La2GeI2 (space group R-3m) | r²SCAN+rVV10 | interlayer sliding barrier: 1.33 meV/Å²
Tl2O (space group P-3m1) | r²SCAN+rVV10 | interlayer sliding barrier: 2.05 meV/Å² | interlayer sliding barrier (at the harder gap if there are two): 2.05 meV/Å²